Simulation summary

- gallium phosphide (GaP) (space group Cmc21): DFT-r2SCAN average linear thermal expansion coefficient at 300 K 4.658 ppm/K, macroscopic Grüneisen parameter at 300 K 0.691, isobaric heat capacity at 300 K 43.52 J/(mol K), S_298.15 51.24 J/(mol K) [experiment: GaP (F-43m): Grüneisen parameter = 0.76 (high-temperature value, thermal expansion), heat capacity = 43.8 J/(mol K) (298 K); GaP (cubic, F-43m): linear thermal expansion coefficient = 4.65 10⁻⁶/K, standard entropy = 52.3 J/(mol K) (298 K)]
- SrAu3Ga3 (space group Pmmn): DFT-r2SCAN ΔE_hull 0.0 meV per atom, cohesive energy 3.47 eV atom⁻¹, electronic density of states at the Fermi level N(EF) 0.34 per eV per atom, γ_band 5.53 mJ/(mol K²), crystal density 10.49 g/cm3, SOC-corrected formation energy -0.546 eV atom⁻¹
- Sc4PtAu3 (space group Pmmm): DFT-r2SCAN ΔE_hull 10 meV per atom, cohesive energy 4.97 eV atom⁻¹, electronic density of states at the Fermi level N(EF) 0.60 per eV per atom, γ_band 11.36 mJ/(mol K²), crystal density 10.58 g/cm3, SOC-corrected formation energy -0.984 eV atom⁻¹
- MgAu5Bi (space group P4/mmm): DFT-r2SCAN ΔE_hull 60 meV per atom, cohesive energy 3.20 eV atom⁻¹, electronic density of states at the Fermi level N(EF) 0.30 per eV per atom, γ_band 4.97 mJ/(mol K²), crystal density 14.23 g/cm3, SOC-corrected formation energy -0.169 eV atom⁻¹
- RuRh2Pt (space group I-4m2): DFT-r2SCAN ΔE_hull 48 meV per atom, cohesive energy 5.71 eV atom⁻¹, electronic density of states at the Fermi level N(EF) 1.15 per eV per atom, γ_band 10.80 mJ/(mol K²), crystal density 14.86 g/cm3, SOC-corrected formation energy 0.003 eV atom⁻¹
- IrCo2Al3 (space group P4/mmm): PBEsol+DMFT electronic specific heat coefficient 10.656 mJ/(mol K²)
- RhIr (space group P4/mmm): DFT-r2SCAN ΔE_hull 14 meV per atom, cohesive energy 6.30 eV atom⁻¹, electronic density of states at the Fermi level N(EF) 1.06 per eV per atom, γ_band 5.00 mJ/(mol K²), crystal density 17.57 g/cm3, SOC-corrected formation energy -0.026 eV atom⁻¹
- LaFe2Si2 (space group I4/mmm): PBEsol+DMFT electronic specific heat coefficient 9.900 mJ/(mol K²)
- ScMg2Zn3 (space group P-3m1): DFT-r2SCAN ΔE_hull 23 meV per atom, cohesive energy 2.22 eV atom⁻¹, electronic density of states at the Fermi level N(EF) 0.33 per eV per atom, γ_band 4.62 mJ/(mol K²), crystal density 4.59 g/cm3
- MgIrCoAl (space group F-43m), (110) surface, film thickness 12.6 Å: PBEsol+DMFT electronic specific heat coefficient 22.068 mJ/(mol K²)
- YNiCu (space group Pmma), -1% biaxial strain in the (100) plane: PBEsol+DMFT electronic specific heat coefficient 6.450 mJ/(mol K²)
- Ta2Co3Au2 (space group R-3m), (0001) surface, film thickness 13.3 Å: PBEsol+DMFT electronic specific heat coefficient 23.590 mJ/(mol K²)